Within r2SCAN, Ti2FeCoAs2 [Immm] is found to have a ρ_calc of 7.00 g/cc, an energy relative to competing phases of 111 meV atom⁻¹, a cohesive energy per atom of 4.76 eV atom⁻¹ and a density of states at the Fermi level of 0.65 per eV per atom. Na₄BeO₃ [#44] was studied in HSE06, where its total magnetic moment per atom equals 0.0 μB per atom. PtHf₂Se₆ [#164] (temperature: 300) was studied in Boltzmann equation in PET-OMAD (on a structure that the potential relaxed and DFT didn't), where its MLIP-BTE ⟨κ_lat⟩ at 300 K equals 10.10 W/(m K), its isotropic average of κ_l at 300 K in the absence of isotopic disorder (MLFF-based Boltzmann transport calculation) equals 10.40 W/(m K), its average phonon broadening relative to mode frequency at 300 K from the BTE with a machine-learning force field equals 1.8 % and its phonon mean free path at 50% cumulative lattice thermal conductivity at 300 K (BTE, machine-learning potential) equals 63.0 nm. Within r²SCAN+U, Li₂FeScO₄ [#74] is found to have an E_FM − E_min (minimum over collinear and non-collinear orders) of 6 meV per magnetic atom. Within r2SCAN, Rb₂Al₂Sb₂O₇ [#164] is found to have a volume of 18 A^3/atom. Within PBE, NbRuPtIr [P4mm] is found to have a computed VBM–CBM gap of 0.0 eV. LiNi₃N [#221] was studied in r2SCAN, where its volume equals 10 A^3/atom. Within a learned potential, which relaxed it where DFT didn't, Ti2Pt2GaAs [R3m] is found to have a volume V from ML-potential-only geometry optimization of 17.46 A^3/atom, a formation energy from geometry optimization with a machine learning interatomic potential alone of -0.847 eV atom⁻¹ and a distance to the convex hull for the structure optimised solely with a machine-learnt potential of 63 meV atom⁻¹. ScAuO₂ [#194] was studied in PBEsol, where its lowest ω_opt(Γ) (< 0 if imaginary) equals 49.94 cm-1, its κ_l,avg (300 K) equals 10.51 W/(m K), its lattice thermal conductivity κ_⊥ (normal to c) at 300 K equals 9.362 W/(m K), its κ_L,c(300 K) equals 12.79 W/(m K) and its isotropic average of the lattice thermal conductivity tensor at 300 K in the absence of isotopic disorder equals 10.51 W/(m K). HfTa₂C₃ [#139] was studied in SevenNet-l3i5 (machine-learned potential), where its bulk modulus B equals 286 GPa. Within r2SCAN, EuLu₂Pt₂ [#65] is found to have a ΔH_f of -1.0 eV atom⁻¹. Ta₅B₁₂H [#1] (treated as non-magnetic) was studied in r2SCAN, where its volume equals 9 A^3/atom. Within r2SCAN, CaMn₅As₄ [#12] is found to have an electron density-of-states effective mass of 1.58 mₑ, a m*_e along the lightest axis of 0.50 mₑ, an electron effective mass in the heaviest direction of 2.36 mₑ, an energy separation to the next conduction band at the CBM of 0.05 eV, a density of states effective mass of holes m_dh of 0.59 mₑ and a smallest principal effective mass of holes of 0.23 mₑ. zinc blende ZnSe (at 1.5 GPa) was studied in B3PW91, where its computed VBM–CBM gap equals 2.7 eV. In experiments on ZnSe (cubic, F-43m) at ambient pressure, the band gap is 2.8 eV. Within LDA, BiHgS2Cl [C2/m] is found to have a ΔH_f of -0.5 eV atom⁻¹. Mg3SbN [Pm-3m] was studied in r²SCAN+rVV10, where its electron density-of-states effective mass equals 0.50 mₑ, its m*_e along the lightest axis equals 0.24 mₑ, its electron effective mass in the heaviest direction equals 0.24 mₑ, its energy separation to the next conduction band at the CBM equals 1.65 eV, its density of states effective mass of holes m_dh equals 0.99 mₑ and its smallest principal effective mass of holes equals 0.37 mₑ.